Calculated properties

Formula & Space group & Functional & Remark & Result \\
\hline
O$_{6}$SrV$_{2}$ & Pbcn & r2SCAN meta-GGA & - & conventional cell volume (Z = 4) 443.9 Å³ \\
InTaOBr4 & C2 & r2SCAN+rVV10 & - & unit cell volume 371.8 Å³; number of formula units Z 2 \\
SeV & P6$_{3}$/mmc & r2SCAN meta-GGA & not the ground state & unit cell volume (4 atoms) 77.07 Å³; volume per atom 19.27 Å³ \\
Br$_{2}$Eu & Pnnm & r2SCAN meta-GGA & - & cell volume V 223.7 Å³; number of atoms in the cell 6; volume per atom 37.29 Å³ \\